First-principles data

r²SCAN+rVV10 gives 99Ru Mössbauer spectroscopy of thallium mercury ruthenium chloride TlHgRuCl<sub>6</sub> [C2] a Ru isomer shift δ (vs. Ru metal) of -0.61 mm/s, a signed quadrupole coupling constant (QCC) of Ru of 1.18 mm/s, a main component V<sub>zz</sub> of the EFG tensor at Ru of 15.3 ×10²¹ V/m² and an EFG asymmetry parameter η at the Ru site of 0.56.
r²SCAN+rVV10 predicts that 99Ru Mössbauer spectroscopy of thallium lead ruthenium chloride TlPbRuCl<sub>6</sub> [P-31c] has a Ru isomer shift δ (vs. Ru metal) of -0.66 mm/s, a signed quadrupole coupling constant (QCC) of Ru of 1.36 mm/s, a main component V<sub>zz</sub> of the EFG tensor at Ru of 17.5 ×10²¹ V/m² and an EFG asymmetry parameter η at the Ru site of 0.00.
DFT-r2SCAN gives 99Ru Mössbauer spectroscopy of potassium indium ruthenium oxide K<sub>3</sub>In<sub>3</sub>RuO<sub>8</sub> [R-3m] a Ru isomer shift δ (vs. Ru metal) of -0.26 mm/s, a signed quadrupole coupling constant (QCC) of Ru of -1.52 mm/s, a main component V<sub>zz</sub> of the EFG tensor at Ru of -19.6 ×10²¹ V/m² and an EFG asymmetry parameter η at the Ru site of 0.00.
DFT-r2SCAN predicts that 99Ru Mössbauer spectroscopy of Y-Ru-Ir-Ga compound Y<sub>2</sub>RuIr<sub>3</sub>Ga<sub>4</sub> [P-4m2] has a Ru isomer shift δ (vs. Ru metal) of -0.39 mm/s, a signed quadrupole coupling constant (QCC) of Ru of 0.96 mm/s, a main component V<sub>zz</sub> of the EFG tensor at Ru of 12.4 ×10²¹ V/m² and an EFG asymmetry parameter η at the Ru site of 0.00.